Computed values

[r2SCAN meta-GGA] AcRhPO (P4/nmm): transport spin polarization = 30 %
[r2SCAN meta-GGA] CaAg2PuS4 (I-4m2): transport spin polarization = -60 %
[r2SCAN+U] CoRhAsO6 (P-31c): transport spin polarization = -100 %
[r2SCAN meta-GGA] LaCuON (P4/nmm): transport spin polarization = -100 %
[r2SCAN+U] K8Li3Cr4O16 (P1): transport spin polarization = 100 %
[r2SCAN+U+rVV10] MgV8O20 (Pm): transport spin polarization = 100 %
[r2SCAN+U] Cs3NaPu2Br9 (P-3m1): transport spin polarization = 100 %
[r2SCAN+U] CuMn3Fe8O16 (R3m): transport spin polarization = 98 %